compound  symmetry  functional  result
LaTe2S  Cmcm  r2SCAN+rVV10  PDOS(E_F) of lanthanum 5d orbitals per eV per atom of La 0.026; PDOS(E_F) of lanthanum 4f orbitals per eV per atom of La 0.021; PDOS(E_F) of tellurium 5s orbitals per eV per atom of Te 0.026; PDOS(E_F) of tellurium 5p orbitals per eV per atom of Te 0.25; PDOS(E_F) of sulfur 3p orbitals per eV per atom of S 0.011
monoclinic BaAg2Bi2O6  C2/m  r²SCAN  PDOS(E_F) of silver 4d orbitals per eV per atom of Ag 0.009; PDOS(E_F) of barium 5d orbitals per eV per atom of Ba 0.010; PDOS(E_F) of bismuth 6s orbitals per eV per atom of Bi 0.052; PDOS(E_F) of bismuth 6p orbitals per eV per atom of Bi 0.006; PDOS(E_F) of oxygen 2p orbitals per eV per atom of O 0.050